First-principles data

| Formula | Method | Separation work [J/m2] | Shortest film–substrate distance [Å] | Interface dipole barrier [eV] |
|---|---|---|---|---|
| HfSiO4(101) deposited on InSb(110) | r2SCAN+rVV10 | 0.472 | 2.38 | -0.521 |